Simulation summary

Compound	Space group	Theory	Remark	Result
InGa3Sb4	P-43m	PET-OMat-S+D3(BJ) (machine-learned potential)	-	unit cell volume 242.4 Å³; number of formula units Z 1
Nd4NiGa12	Im-3m	PBE	-	volume of the conventional unit cell (Z = 2) 672.5 Å³; volume per atom 19.78 Å³
AsBePSn	Cc, monoclinic	HSE06	-	cell volume 333.6 Å³; number of atoms in the cell 16
FeMn₃	Pmmm, orthorhombic	r2SCAN	-	conventional cell volume (Z = 1) 52.92 Å³
NbO₄Tb	Cmcm, orthorhombic	r2SCAN	-	unit-cell volume 393.6 Å³; number of atoms in the cell 24
orthorhombic BaI₂	-	PBE	-	unit cell volume 531.8 Å³; number of formula units Z 4; volume per atom 44.32 Å³
3R-MoS2	R3m	HSE06+D3	-	unit-cell volume (hexagonal axes) 149.2 Å³; number of atoms in the cell 9
Ca₅La₄Pd₆	R3, rhombohedral	r2SCAN	-	unit cell volume (hexagonal axes) 1220 Å³; number of formula units Z 3; volume per atom 27.10 Å³
CaCo₂LaSi₄	Amm2, orthorhombic	N12	-	cell volume V 263.6 Å³; number of atoms in the cell 16; volume per atom 16.47 Å³
NaO₈V₇	Fmm2, orthorhombic	r2SCAN	-	unit-cell volume 632.3 Å³; number of atoms in the cell 64
Ba4Al4Ge3Si	P-6m2	r2SCAN+rVV10	-	conventional cell volume 335.8 Å³; number of formula units Z 1
Co₂Cs₂F₈Sr	R-3m, rhombohedral	PBE+U	-	volume of the conventional unit cell (hexagonal axes) 780.8 Å³; number of formula units Z 3; volume per atom 20.02 Å³
Cu2TiWO6	R3	PET-OMAD-S (machine-learned potential)	doubtful	conventional cell volume (hexagonal axes) 308.7 Å³; number of formula units Z 3
GeHfO₄	P-4m2, tetragonal	PBE	-	unit cell volume 65.61 Å³; number of atoms in the cell 6
Al₂Ga₂Yb	I4/mmm, tetragonal	PBEsol	-	conventional cell volume 187.1 Å³; number of atoms in the cell 10
Br₃ClLi₄	Pm-3m, cubic	PBEsol+D3	-	conventional cell volume 148.6 Å³; number of formula units Z 1; volume per atom 18.57 Å³
Au₃Pd₂	Immm, orthorhombic	EAM (force field)	-	unit-cell volume (Z = 2) 160.6 Å³
TiSnSe4	C2/m	rev-vdW-DF2	-	conventional cell volume (12 atoms) 288.9 Å³
CaAgBi	F-43m	vdW-DF-cx	-	unit-cell volume 324.3 Å³; number of atoms in the cell 12; volume per atom 27.03 Å³
GeNb₁₂Sn₃	Pmmm, orthorhombic	r2SCAN	-	unit cell volume 292.0 Å³; number of formula units Z 1
GaHfPt₂	P6₃/mmc, hexagonal	PET-MAD-S 1.6 (machine-learned potential)	-	unit cell volume 136.3 Å³; number of formula units Z 2
Al₃Cr₂O₁₂Y₃	Ia-3d, cubic	r2SCAN+U	-	unit-cell volume 1789 Å³; number of formula units Z 8; volume per atom 11.18 Å³
CaFeCoSiP	Imm2	PBEsol	-	cell volume (10 atoms) 140.5 Å³; volume per atom 14.05 Å³
CaLaO₆Ti₂	R32, rhombohedral	r2SCAN	-	conventional cell volume (hexagonal axes, 30 atoms) 352.6 Å³; volume per atom 11.75 Å³